{"formula": "Al2CuV", "sg": "P4/mmm, #123", "xc": "r2SCAN meta-GGA", "elastic modulus c11 [GPa]": 214, "elastic modulus c12 [GPa]": 30.3, "elastic modulus c13 [GPa]": 121, "elastic modulus c33 [GPa]": 172, "elastic modulus c44 [GPa]": 119, "elastic modulus c66 [GPa]": 103}
{"formula": "Ni3Te2Se4", "sg": "C2/m", "xc": "r2SCAN meta-GGA", "elastic modulus c46 [GPa]": -7.1}
{"formula": "InPt7", "sg": "Fm-3m, #225", "xc": "r2SCAN meta-GGA", "elastic modulus c11 [GPa]": 302, "elastic modulus c12 [GPa]": 215, "elastic modulus c44 [GPa]": 65.1}
{"formula": "MoCu3S4", "sg": "P-43m, #215", "xc": "r2SCAN meta-GGA", "elastic modulus c11 [GPa]": 63.7, "elastic modulus c12 [GPa]": 31.6, "elastic modulus c44 [GPa]": 18.7}
{"formula": "LiMnPO4", "sg": "Pnma", "xc": "r²SCAN+U", "elastic modulus c11 [GPa]": 140, "elastic modulus c12 [GPa]": 69.9, "elastic modulus c13 [GPa]": 52.4, "elastic modulus c22 [GPa]": 172, "elastic modulus c23 [GPa]": 48.3, "elastic modulus c33 [GPa]": 172}
{"formula": "Au3NiLa2", "sg": "Pmm2, #25", "xc": "r2SCAN meta-GGA", "remark": "elastically unstable", "elastic modulus c11 [GPa]": 90.2, "elastic modulus c12 [GPa]": 52.1, "elastic modulus c13 [GPa]": 62.9, "elastic modulus c22 [GPa]": 136, "elastic modulus c23 [GPa]": 106, "elastic modulus c33 [GPa]": 134}
{"formula": "Ge2SiAs3", "sg": "C2/m", "xc": "r²SCAN+rVV10", "elastic modulus c44 [GPa]": 25.4, "elastic modulus c55 [GPa]": 20.2, "elastic modulus c66 [GPa]": 32.4, "elastic modulus c15 [GPa]": 15.0, "elastic modulus c25 [GPa]": 8.4, "elastic modulus c35 [GPa]": 20.1}
{"formula": "Sb3AsS6", "sg": "P2_1/m, #11", "xc": "r²SCAN+rVV10", "elastic modulus c11 [GPa]": 35.0, "elastic modulus c12 [GPa]": 21.8, "elastic modulus c13 [GPa]": 21.1, "elastic modulus c22 [GPa]": 90.6, "elastic modulus c23 [GPa]": 14.4, "elastic modulus c33 [GPa]": 25.5}
{"formula": "AuAg2Mg4", "sg": "R-3m, #166", "xc": "r2SCAN meta-GGA", "elastic modulus c11 [GPa]": 110, "elastic modulus c12 [GPa]": 48.4, "elastic modulus c13 [GPa]": 32.4, "elastic modulus c33 [GPa]": 103, "elastic modulus c44 [GPa]": 30.1, "elastic modulus c14 [GPa]": -4.1}
{"formula": "AuAgTiHf", "sg": "P4mm, #99", "xc": "r2SCAN meta-GGA", "elastic modulus c11 [GPa]": 174, "elastic modulus c12 [GPa]": 114, "elastic modulus c13 [GPa]": 107, "elastic modulus c33 [GPa]": 191, "elastic modulus c44 [GPa]": 79.4, "elastic modulus c66 [GPa]": 98.9}
{"formula": "Ir2Mg2Sr", "sg": "I4/mmm, #139", "xc": "r2SCAN meta-GGA", "elastic modulus c11 [GPa]": 133, "elastic modulus c12 [GPa]": 33.8, "elastic modulus c13 [GPa]": 65.6, "elastic modulus c33 [GPa]": 142, "elastic modulus c44 [GPa]": 35.6, "elastic modulus c66 [GPa]": 27.1}
{"formula": "BaMgAg2", "sg": "Pmmn", "xc": "r2SCAN meta-GGA", "elastic modulus c44 [GPa]": 9.1, "elastic modulus c55 [GPa]": 12.3, "elastic modulus c66 [GPa]": 17.3}
{"formula": "ordered MgSiAs1.5P0.5", "sg": "C2, #5", "xc": "r2SCAN meta-GGA", "elastic modulus c46 [GPa]": 4.6}
{"formula": "SrAgGa2Ge", "sg": "Imm2", "xc": "r2SCAN meta-GGA", "elastic modulus c11 [GPa]": 103, "elastic modulus c12 [GPa]": 38.8, "elastic modulus c13 [GPa]": 39.1, "elastic modulus c22 [GPa]": 104, "elastic modulus c23 [GPa]": 36.1, "elastic modulus c33 [GPa]": 117}
{"formula": "InCrF3", "sg": "P-1", "xc": "r²SCAN+U+rVV10", "elastic modulus c24 [GPa]": 17.8, "elastic modulus c25 [GPa]": -3.5, "elastic modulus c26 [GPa]": 2.9, "elastic modulus c34 [GPa]": 10.2, "elastic modulus c35 [GPa]": 6.3, "elastic modulus c36 [GPa]": 1.6}
{"formula": "SnBa4Sb4", "sg": "P4_2/nmc, #137", "xc": "r²SCAN+rVV10", "elastic modulus c11 [GPa]": 54.1, "elastic modulus c12 [GPa]": 29.0, "elastic modulus c13 [GPa]": 18.0, "elastic modulus c33 [GPa]": 58.1, "elastic modulus c44 [GPa]": 12.3, "elastic modulus c66 [GPa]": 28.0}